Compound	System	Method	Remark	Defect magnetic moment μ in the q = -4 state [Bohr magnetons]
alpha-beryllium oxide	B-F pair (B_Be–F_O)	HSE06	B_Be–F_O(-4) can rearrange into a lower defect; B_Be–F_O(-4) may not be converged; B_Be–F_O can rearrange into a lower defect	0